First-principles data

BaAlSi in Pnma by DFT (r2SCAN) → real dielectric function ε1(633 nm) 4.3, imaginary relative permittivity (2nk) at 633 nm 10
LaRhCuAl2 in P4/nmm by DFT (r2SCAN) → real dielectric function ε1(633 nm) -6.7, imaginary relative permittivity (2nk) at 633 nm 20
La2Pd6B in R-3m by DFT (r2SCAN) → real dielectric function ε1(633 nm) 5.5, imaginary relative permittivity (2nk) at 633 nm 19
ZrRh6Ge3P in P-6m2 by DFT (r2SCAN) → real dielectric function ε1(633 nm) 8.6, imaginary relative permittivity (2nk) at 633 nm 22